{"compound": "Nb6RhPt5", "space_group": "No. 71", "method": "DFT-r2SCAN", "real part of the dielectric constant at a wavelength of 633 nm": -7.6, "imaginary part of the relative permittivity at 633 nm": 36}
{"compound": "Na2MgSnSe4", "space_group": "No. 82", "method": "DFT-r2SCAN", "ΔEf [eV/atom]": -1.06}
{"compound": "ordered Zr0.5Ti0.5As0.5P0.5", "space_group": "No. 186", "method": "DFT-r2SCAN", "remark": "metallic, and in good metals electrons carry most of the heat", "Pugh's ductility index (B/G)": 1.56, "longitudinal wave velocity [km s⁻¹]": 6.63, "shear-wave speed cs [km s⁻¹]": 3.90, "average elastic wave velocity vm [km s⁻¹]": 4.33, "θD [K]": 493, "κL,min [W/m·K]": 1.2}
{"compound": "RbMg4SbBi2", "space_group": "No. 123", "system": "at the lattice parameters of CsMg4SbBi2", "method": "DFT-r2SCAN", "frequency of the lowest Γ-point optical mode (negative values denote imaginary frequencies) [cm^-1]": 36.41}
{"compound": "ordered Ba3PtBr1.5Cl0.5", "space_group": "No. 12", "method": "r2SCAN+rVV10", "resistivity–mean free path product along the worst axis [×10⁻¹⁶ Ω m²]": 303}
{"compound": "TcSi", "space_group": "No. 221", "system": "(211) surface", "method": "DFT-r2SCAN", "work function φ [eV]": 4.37}
{"compound": "ordered Zr1.5Ti0.5Ni", "space_group": "No. 227", "method": "DFT-r2SCAN", "remark": "the magnetic order is undecided", "max. atomic moment [Bohr magnetons]": 0.15, "magnetization [T]": 0.06, "absolute DOS spin polarization at EF [%]": 15}
{"compound": "Hf3S4Te2", "space_group": "No. 12", "system": "+2% biaxial strain parallel to (100), zero out-of-plane strain", "method": "rVV10", "average DOS within approximately ±0.2 eV of the Fermi level [states/eV per atom]": 0.135, "E(ε) − E(0) [meV atom⁻¹]": 4.785, "avg. in-plane stress (+ = tension) [GPa]": 1.435}
{"compound": "Sc4AsS3", "space_group": "I4/mmm", "system": "(101) surface, ending in ScS over ScS and ScAs and, on the other side, ending in ScS over ScAs", "method": "DFT-r2SCAN", "average surface energy of the two slab faces [J/m^2]": 0.98, "average isotropic surface stress (positive = tensile) [N/m]": 1.1}
{"compound": "FeB-type YbCu", "method": "DFT-r2SCAN", "density of states at the Fermi energy [per eV per atom]": 0.81}
{"compound": "ferroelectric LiNbO3", "space_group": "No. 161", "method": "derived from HSE06, and from the study of self-trapping (r2SCAN, with the carrier's self-interaction removed), with any spin-orbit correction", "theoretical band gap (including any spin-orbit correction) minus the self-trapped electron level depth [eV]": 4.00}
{"compound": "C13H11ClF3NO2", "space_group": "No. 2", "method": "r2SCAN+rVV10", "hole effective mass at 6 degrees from the crystallographic a direction [m_e]": 5.3, "hole effective mass mh* at 13° to the [011] axis [m_e]": 14, "hole effective mass mh* at 8° to the [01−1] axis [m_e]": 37}
{"compound": "Ni3P", "space_group": "No. 82", "system": "absolute temperature 600 K", "method": "DFT-r2SCAN", "phonon frequency at which cumulative κ_lat reaches 50% of the total [cm^-1]": 63, "phonon frequency at which cumulative κ_lat reaches 90% of the total [cm^-1]": 124}
{"compound": "Rh(001) coating on MgTiO3(10−14) (ilmenite type)", "method": "r2SCAN+rVV10", "remark": "this method failed a lab check: a work of adhesion's change between two substrates", "W_sep [J/m^2]": 1.38, "work of adhesion (capped at twice the metal surface energy) [J/m^2]": 1.38, "contact angle [degrees]": 123}
{"compound": "BaAg2Sn3", "space_group": "P6/mmm", "method": "DFT-r2SCAN", "modulus of rigidity [GPa]": 14.7, "elastic modulus [GPa]": 40.4, "Poisson's ratio ν": 0.37, "mass density [g cm⁻³]": 7.26, "bulk modulus B [GPa]": 51.5, "universal anisotropy index A^U": 0.64}
{"compound": "PbS2", "space_group": "No. 58", "method": "LC-ωPBE", "theoretical E_gap [eV]": 5.49}